In2Te2Se (#109) | r2SCAN+rVV10 | centroid of the occupied Te 5p PDOS (E_VBM = 0) -2.21 eV | number of electrons in occupied 4p states per Se atom 4.6 | centroid of the occupied Se 4p PDOS (E_VBM = 0) -1.92 eV
CuAl5(110) surface (#47), slab thickness = 11.2 Å | PBEsol | workfunction 4.23 eV
Ba2In5Ga3 (P-4m2) | r2SCAN | ρλ figure of merit along the worst transport axis 89.3 ×10⁻¹⁶ Ω m²
Nb3V2Te4 (Cm), on the lattice of Ta2Nb3Te4 | r2SCAN (remark: doubtful: it relaxed to a cell whose proportions differ from the given one's by over 8%) | electronic DOS in a window of about ±0.2 eV centered on the Fermi energy 0.427 states/eV per atom
AcAl3(BO3)4 (#155) | r2SCAN | number of electrons in occupied 2p states per B atom 1.0 | centroid of the occupied B 2p PDOS (E_VBM = 0) -4.94 eV | number of electrons in occupied 2p states per O atom 4.9 | centroid of the occupied O 2p PDOS (E_VBM = 0) -3.27 eV
Li2(OH)Cl (P4mm) | r2SCAN+rVV10 | formation energy relative to the convex hull 6 meV atom⁻¹ | cohesive energy Ec 3.80 eV atom⁻¹ | mass per unit volume 1.96 g/cm^3
Ba3CaU2S9 (#164) | r2SCAN+rVV10 | formation energy relative to the convex hull 40 meV atom⁻¹ | cohesive energy Ec 5.29 eV atom⁻¹ | mass per unit volume 4.81 g/cm^3 | spin-orbit-corrected formation energy per atom -2.065 eV atom⁻¹
Ir2CoGa (#123) | PBEsol (remark: not the ground state) | mass per unit volume 16.41 g/cm^3 | mean distance to the closest neighbouring atom 2.566 Å | length of lattice vector a 4.257 Å | c-axis lattice parameter 2.864 Å | average Co-site bond length (8 nearest neighbors) 2.566 Å
PbSe0.889S0.111 (#225), chemically disordered alloy | r2SCAN+rVV10 | alloy mixing energy E_mix 2.2 meV atom⁻¹ | alloy interaction parameter 0.045 eV per shared site | mass per unit volume 8.15 g/cm^3 | volume expansion relative to Vegard's rule 0.0 %
NaBaZrNbO6 (#216) | PBEsol (remark: doubtful) | hole effective mass (harmonic mean over directions) 1.470 m₀
Fe2PdP (#63) | r2SCAN | Fe 3d partial density of states at the Fermi level per eV per Fe atom 0.45 | Pd 4d partial density of states at the Fermi level per eV per Pd atom 0.15 | P 3p partial density of states at the Fermi level per eV per P atom 0.10
K2Sb4O11 (#12) | r2SCAN | ΔHf -1.67 eV atom⁻¹